First-principles data

When Ca3Cu6P5 (space group Pmmn) is calculated with r²SCAN, the energy above hull is 36 meV/atom, the cohesive energy is 3.99 eV/atom, the states at Fermi level is 0.30 per eV per atom, the unenhanced Sommerfeld coefficient is 9.8 mJ/(mol K²) and the density is 4.89 g/cm³.
We ran r²SCAN on DyCoIn5 (space group P4/mmm) and found that its isochoric heat capacity (50 K) is 79.1 J/(mol K), its isochoric heat capacity (100 K) is 136.5 J/(mol K), its isochoric heat capacity (200 K) is 163.8 J/(mol K), its isochoric heat capacity (298 K) is 169.4 J/(mol K), its isochoric heat capacity (600 K) is 173.6 J/(mol K) and its isochoric heat capacity (1000 K) is 174.3 J/(mol K).